| compound | space group | method | result |
|---|---|---|---|
| BaSrPdGa | R3m | PET-OMAD-S (machine-learned potential) | volume of the conventional unit cell (hexagonal axes, 12 atoms) 431.4 Å³; volume per atom 35.95 Å³ |
| tetragonal Ti2MnO4 | #88 | r2SCAN+U | volume of the conventional unit cell 325.9 Å³; number of formula units Z 4 |
| hexagonal ZnAuLa2Si2 | #187 | LDA | volume of the conventional unit cell (Z = 1) 130.9 Å³; volume per atom 21.82 Å³ |
| tetragonal Pt3Ta | #123 | HSE | volume of the conventional unit cell (Z = 1) 62.65 Å³ |
| Fe4Co3Ni | P4/mmm | r²SCAN | volume of the conventional unit cell (Z = 1) 91.44 Å³ |
| trigonal AlInNSb | #156 | GGA-PBEsol | volume of the conventional unit cell (4 atoms) 85.44 Å³ |
| monoclinic HfLaSbO5 | #14 | r2SCAN+rVV10 | volume of the conventional unit cell (32 atoms) 450.2 Å³ |
| scheelite-type samarium arsenate | - | MACE-MPA-0 (machine-learned potential) | volume of the conventional unit cell 306.2 Å³; number of formula units Z 4 |